r²SCAN predicts that Mn5P (Cmmm) has an E_form of -0.15 eV per atom. r²SCAN gives monoclinic Ti4AgSi4 (No. 12) (remark: metallic, and in good metals electrons carry most of the heat) a Pugh's ratio B/G of 1.69, a longitudinal sound velocity v_L of 7.27 km/s, a speed of sound (transverse waves) of 4.18 km/s, an average elastic wave velocity v_m of 4.64 km/s, a Debye temperature θ_D of 558 K and a lower limit of lattice thermal conductivity of 1.4 W/m-K. r²SCAN predicts that hexagonal U2ReSi3 (No. 194) has a calculated band gap with SOC of 0.00 eV. r²SCAN predicts that orthorhombic Sr2Au4Zn5 (No. 69) has a Sr 4d partial density of states at the Fermi level per eV per Sr atom of 0.69, an Au 5d partial density of states at the Fermi level per eV per Au atom of 0.055 and a Zn 3d partial density of states at the Fermi level per eV per Zn atom of 0.007. r²SCAN gives a rhombohedral BaAl2O(BO3)2(0001) slab (No. 155) (remark: may be polar) a surface energy of 2.22 J/m2. r2SCAN + SOC predicts that cubic Fr2NaMoCl6 (No. 225) has an orbital contribution to the Mo magnetic moment with spins oriented along the c axis of -0.057 μB and a μ_orb of Mo (spins ∥ a) of -0.056 μB. r²SCAN predicts that monoclinic Fe2Rh3 (No. 12) has a Fe 3d orbital occupancy per atom of 6.5, an occupied Fe 3d band centre relative to E_F of -3.38 eV, a Rh 4d orbital occupancy per atom of 8.3 and an occupied Rh 4d band centre relative to E_F of -2.87 eV. r2SCAN+U gives triclinic Mn3Cr3W2O16 (No. 1) a μ_0M of 0.82 T. r2SCAN+DMFT at 600 K with a fixed double counting predicts that Th2Zn17-type Sm2Fe15Al2 (No. 166) (remark: 4f levels left out; 4f moments left out) has a magnetic-ion PDOS normalized to the total DOS at the poorer DMFT gap edge (0 when the gap is absent or determined by a wide band) of 0.00 % and an average long-lived magnetic moment of the Fe atoms from DMFT of 1.31 μB. r²SCAN predicts that orthorhombic PbAl2S4 (No. 66) has a NN Al–S separation of 2.25 angstrom and a NN Pb–S separation of 3.11 angstrom. r2SCAN+rVV10 shifted to the HSE06 gap gives monoclinic CaAgSbTe3 (No. 11) a refractive index extrapolated to infinite wavelength of 3.81, an ion-clamped dielectric constant of 14.5, a n at 589 nm of 4.94, a long-wavelength Δn of 0.228, a Δn(589 nm) of 1.039 and a threshold energy for direct absorption of 1 per micrometer of 1.45 eV. HSE gives trigonal Ba2NH (No. 164) a calculated smallest valence-to-conduction band gap at the same k-point of 2.377 eV. r²SCAN gives a trigonal EuAl2Ge2(10-11) slab (No. 164) (terminated by Al over Ge) an E_vac − E_F of 3.39 eV. HSE06 + SOC predicts that electrons as charge carriers in trigonal Bi4In2S9 (No. 165) has a thermoelectric power at 900 K and a carrier density of 1e+18 cm⁻³ of -493 μV/K, a thermoelectric power at 900 K and a carrier density of 1e+19 cm⁻³ of -352 μV/K, a thermoelectric power at 900 K and a carrier density of 1e+20 cm⁻³ of -182 μV/K and a thermoelectric power at 900 K and a carrier density of 1e+21 cm⁻³ of -73 μV/K. r²SCAN predicts that LiCd2GaS4 (I-42m) (-3% biaxial strain in the (001) plane) has a calculated band gap of 2.44 eV. mBEEF predicts that cubic Ti6PdSn (No. 200) (remark: doubtful: the average over energy may be far from the value at the Fermi level itself, and can even change the other way) has a density of electronic states g(E) within roughly 0.2 eV on either side of the Fermi level of 1.051 states/eV per atom.